DFT results

| compound | space group | system | method | remark | result |
|---|---|---|---|---|---|
| Sc3RhInAl2Ge2 | Amm2 | - | r2SCAN | - | energy above hull 24 meV/atom; cohesive energy 4.72 eV/atom; states at Fermi level 0.33 per eV per atom; unenhanced Sommerfeld coefficient 6.93 mJ/(mol K²); density 5.63 g/cm³ |
| Fe6Zn2Ga | C2/m | - | r2SCAN | - | energy above hull 88 meV/atom; cohesive energy 3.73 eV/atom; states at Fermi level 0.50 per eV per atom; unenhanced Sommerfeld coefficient 10.62 mJ/(mol K²); density 7.98 g/cm³ |
| EuMnFeCmO6 | F-43m | - | r2SCAN+U | - | energy above hull 107 meV/atom; states at Fermi level 0.20 per eV per atom; unenhanced Sommerfeld coefficient 0.58 ×10⁻⁴ k_B/K per atom; density 8.91 g/cm³; net moment 8 μB per formula unit; formation energy with spin-orbit coupling -2.603 eV/atom |
| Pt2NiCuAl4 | P4mm | - | PBEsol+DMFT | - | electronic heat capacity coefficient γ 5.536 mJ/(mol K²) |
| ScMoSi | Pnma | - | r2SCAN | - | energy above hull 0.0 meV/atom; cohesive energy 5.44 eV/atom; states at Fermi level 0.50 per eV per atom; unenhanced Sommerfeld coefficient 3.51 mJ/(mol K²); density 5.54 g/cm³ |
| ZrAu | P4/nmm | - | PBEsol | - | lowest optical phonon at the zone centre (negative if imaginary) 93.23 cm⁻¹; mean linear thermal expansion coefficient at 300 K 9.181 10⁻⁶/K; mean Grüneisen parameter at 300 K 1.895; heat capacity at constant pressure at 300 K 49.54 J/(mol K); entropy at 298.15 K 79.18 J/(mol K) |
| CrFe8 | I4/mmm | - | r2SCAN | - | energy above hull 20 meV/atom; cohesive energy 4.51 eV/atom; states at Fermi level 0.38 per eV per atom; unenhanced Sommerfeld coefficient 8.10 mJ/(mol K²); density 7.83 g/cm³ |
| amorphous Fe52B32Co16 | - | - | r2SCAN | a learned potential made the glass | vibrational entropy at 300 K 2.66 k_B per atom; zero-point energy 56.4 meV/atom |
| Ba4Bi3O10 | I4/mmm | - | r2SCAN | - | energy above hull 22 meV/atom; cohesive energy 4.63 eV/atom; states at Fermi level 0.15 per eV per atom; unenhanced Sommerfeld coefficient 5.9 mJ/(mol K²); density 7.51 g/cm³; formation energy with spin-orbit coupling -1.993 eV/atom |
| MnFeRu4Ga2 | P4/mmm | - | r2SCAN | - | energy above hull 1 meV/atom; cohesive energy 5.13 eV/atom; states at Fermi level 0.54 per eV per atom; unenhanced Sommerfeld coefficient 10.24 mJ/(mol K²); density 10.29 g/cm³ |
| SrP15 | P-1 | - | r2SCAN+rVV10 | - | energy above hull 38 meV/atom; cohesive energy 3.62 eV/atom; states at Fermi level 0.30 per eV per atom; unenhanced Sommerfeld coefficient 11.4 mJ/(mol K²); density 2.71 g/cm³ |
| Ni5TiS2 | I4/mmm | - | PBEsol+DMFT | - | electronic heat capacity coefficient γ 14.264 mJ/(mol K²) |
| LiCu2Si | Fm-3m | pressure: 10 GPa | PBEsol | - | lowest optical phonon at the zone centre (negative if imaginary) 170.3 cm⁻¹; mean linear thermal expansion coefficient at 300 K 11.84 10⁻⁶/K; mean Grüneisen parameter at 300 K 1.768; heat capacity at constant pressure at 300 K 86.20 J/(mol K); entropy at 298.15 K 96.44 J/(mol K) |
| Ca5AuGa4 | P4/mmm | - | r2SCAN | - | energy above hull 54 meV/atom; cohesive energy 3.06 eV/atom; states at Fermi level 0.47 per eV per atom; unenhanced Sommerfeld coefficient 11.0 mJ/(mol K²); density 4.66 g/cm³; formation energy with spin-orbit coupling -0.546 eV/atom |
| Y2Nb4Al3C3 | C2/c | - | r2SCAN | - | energy above hull 0.0 meV/atom; cohesive energy 6.28 eV/atom; states at Fermi level 0.48 per eV per atom; unenhanced Sommerfeld coefficient 13.7 mJ/(mol K²); density 5.69 g/cm³ |
| ZrCr2Al5 | I4/mmm | - | r2SCAN | - | energy above hull 51 meV/atom; cohesive energy 4.16 eV/atom; states at Fermi level 0.36 per eV per atom; unenhanced Sommerfeld coefficient 6.88 mJ/(mol K²); density 4.32 g/cm³ |
| Be2BPN4 | I-4 | - | r2SCAN, quasi-harmonic to first order, at constant pressure, with the electrons' part, if any | - | heat capacity at constant pressure at 300 K by r2SCAN 89.6 J/(mol K) |
| BaAlSi5O2N7 | P1 | - | a learned potential, quasi-harmonic to first order, at constant pressure, without any electrons' part, on a structure that the potential relaxed and DFT didn't | - | heat capacity at constant pressure at 300 K by a learned potential 234 J/(mol K) |
| SrNi(SO4)2 | R-3 | - | r2SCAN+U | - | isochoric heat capacity (50 K) 36 J/(mol K); isochoric heat capacity (100 K) 92 J/(mol K); isochoric heat capacity (200 K) 157 J/(mol K); isochoric heat capacity (298 K) 197 J/(mol K); isochoric heat capacity (600 K) 257 J/(mol K); isochoric heat capacity (1000 K) 282 J/(mol K) |
| BaYFeO4 | Pnma | - | r2SCAN+U | - | isochoric heat capacity (50 K) 23.8 J/(mol K); isochoric heat capacity (100 K) 65.8 J/(mol K); isochoric heat capacity (200 K) 120.4 J/(mol K); isochoric heat capacity (298 K) 144.2 J/(mol K); isochoric heat capacity (600 K) 165.9 J/(mol K); isochoric heat capacity (1000 K) 171.5 J/(mol K) |
| Pd6Al2B | Fm-3m | - | r2SCAN | - | energy above hull 68 meV/atom; cohesive energy 4.80 eV/atom; states at Fermi level 0.38 per eV per atom; unenhanced Sommerfeld coefficient 8.01 mJ/(mol K²); density 9.26 g/cm³ |
| Mg9Zn2As4Te5 | R-3m | - | r2SCAN+rVV10, harmonic, at constant volume | - | harmonic heat capacity at 298 K by r2SCAN 472 J/(mol K) |
| BaAu6Al | R-3m | - | r2SCAN | - | energy above hull 51 meV/atom; cohesive energy 3.72 eV/atom; states at Fermi level 0.22 per eV per atom; unenhanced Sommerfeld coefficient 4.16 mJ/(mol K²); density 12.41 g/cm³; formation energy with spin-orbit coupling -0.441 eV/atom |
| RhSbTe | P213 | - | r2SCAN | - | vibrational entropy (50 K) 8.7 J/(mol K); vibrational entropy (100 K) 33.3 J/(mol K); vibrational entropy (200 K) 74.7 J/(mol K); vibrational entropy (298 K) 102.3 J/(mol K); vibrational entropy (600 K) 153.3 J/(mol K); vibrational entropy (1000 K) 191.1 J/(mol K) |
| Hf2ZrRu3 | P-3m1 | - | r2SCAN | - | energy above hull 0.0 meV/atom; cohesive energy 7.03 eV/atom; states at Fermi level 0.17 per eV per atom; unenhanced Sommerfeld coefficient 2.46 mJ/(mol K²); density 12.24 g/cm³; formation energy with spin-orbit coupling -0.821 eV/atom |
| Yb2CuGe6 | C2/m | - | r2SCAN | - | energy above hull 5 meV/atom; cohesive energy 3.89 eV/atom; states at Fermi level 0.55 per eV per atom; unenhanced Sommerfeld coefficient 11.61 mJ/(mol K²); density 8.07 g/cm³; formation energy with spin-orbit coupling -0.430 eV/atom |
| Ti3Ir4In | P4/mmm | - | r2SCAN | - | energy above hull 38 meV/atom; cohesive energy 6.42 eV/atom; states at Fermi level 0.47 per eV per atom; unenhanced Sommerfeld coefficient 8.88 mJ/(mol K²); density 13.93 g/cm³; formation energy with spin-orbit coupling -0.788 eV/atom |
| LaRh3B2 | P6/mmm | - | r2SCAN | - | electrons part of heat capacity 1.8 J/(mol K) |
| CoPtZnAl | F-43m | - | r2SCAN | - | energy above hull 14 meV/atom; cohesive energy 4.46 eV/atom; states at Fermi level 0.21 per eV per atom; unenhanced Sommerfeld coefficient 1.96 mJ/(mol K²); density 10.93 g/cm³; formation energy with spin-orbit coupling -0.581 eV/atom |
| Cs2RbBi2Ta3O12 | P21/m | - | r2SCAN+rVV10, harmonic, at constant volume | - | harmonic heat capacity at 298 K by r2SCAN 404 J/(mol K) |
| RhPt2Al4 | R-3m | - | PBEsol+DMFT | - | electronic heat capacity coefficient γ 2.282 mJ/(mol K²) |
| Ti6C4P | Cmcm | - | r2SCAN | - | energy above hull 0.0 meV/atom; cohesive energy 6.71 eV/atom; states at Fermi level 0.21 per eV per atom; unenhanced Sommerfeld coefficient 5.5 mJ/(mol K²); density 4.76 g/cm³ |